Simulation summary

With PBEsol on HSE06 bands+SOC, we obtain for Ge2Si [I-4m2, #119] (sheared by +1.5% between the [001] and [110] axes) a direction-averaged hole drift mobility at 300 K of 3675 cm2/V·s.
With PBEsol on HSE06 bands+SOC, we obtain for YInSe2 [R-3m, #166] a direction-averaged hole drift mobility at 300 K of 143.1 cm2/V·s, a hole mobility within the (001) plane at 300 K of 108.0 cm2/V·s and a hole mobility along the c axis at 300 K of 213.2 cm2/V·s.